Calculated properties

Calculations on orthorhombic ordered CaSe$_{0.25}$Te$_{0.75}$ in Cmmm with PET-OMAD-S (machine-learned potential) yield a lowest zone-centre optic mode frequency (negative when imaginary) of 57.99 cm^-1, a directionally averaged linear coefficient of thermal expansion (CTE) at 300 K of 16.36 ppm/°C, a mean Gruneisen parameter ⟨γ⟩ (300 K) of 1.485, a C$_p$ at 300 K of 49.16 J/(mol K) and a S(298.15 K) of 78.46 J/(mol K).
Calculations on YPd4Al3 in R-3m with DFT (r2SCAN) yield an energy above the convex hull of 47 meV atom⁻¹, an energy of cohesion of 4.82 eV/atom, a D(E$_F$) of 0.32 per eV per atom, a bare electronic specific heat coefficient γ of 6.08 mJ/(mol K²) and a ρ of 7.41 g cm⁻³.
Calculations on orthorhombic Ti$_3$CrCo$_2$ in Cmmm with DFT (r2SCAN) yield an energy above the convex hull of 52 meV atom⁻¹, an energy of cohesion of 4.72 eV/atom, a D(E$_F$) of 0.77 per eV per atom, a bare electronic specific heat coefficient γ of 10.86 mJ/(mol K²) and a ρ of 6.40 g cm⁻³.
Calculations on orthorhombic CaPdZn$_2$Ge in Imm2 with DFT (r2SCAN) yield an energy above the convex hull of 115 meV atom⁻¹, an energy of cohesion of 3.10 eV/atom, a D(E$_F$) of 0.47 per eV per atom, a bare electronic specific heat coefficient γ of 5.60 mJ/(mol K²) and a ρ of 6.26 g cm⁻³.
Calculations on trigonal TaTiSi$_2$C$_4$ in P3m1 with PBEsol+DMFT yield a Sommerfeld parameter γ of 5.856 mJ/(mol K²).
Calculations on NbSn2 in Fddd with DFT (r2SCAN) yield a phonon entropy S$_{ph}$(50 K) of 18.0 J/(mol K), a phonon entropy S$_{ph}$(100 K) of 48.3 J/(mol K), a phonon entropy S$_{ph}$(200 K) of 92.1 J/(mol K), a phonon entropy S$_{ph}$(298 K) of 120.3 J/(mol K), a phonon entropy S$_{ph}$(600 K) of 171.6 J/(mol K) and a phonon entropy S$_{ph}$(1000 K) of 209.4 J/(mol K).
Calculations on tetragonal Hf$_2$FeCoRh$_2$Al$_2$ in P-4m2 with DFT (r2SCAN) yield an energy above the convex hull of 31 meV atom⁻¹, an energy of cohesion of 5.77 eV/atom, a D(E$_F$) of 0.16 per eV per atom, a bare electronic specific heat coefficient γ of 3.04 mJ/(mol K²), a ρ of 10.47 g cm⁻³ and an E$_{form}$ (SOC) of -0.751 eV/atom.
With r²SCAN+rVV10, we obtain for a-Sn$_{0.43}$In$_{0.33}$Ga$_{0.24}$O$_{1.715}$ (remark: a learned potential made the glass) a phonon entropy at 300 K of 2.44 k_B per atom and a phonon zero-point energy of 66.7 meV atom⁻¹.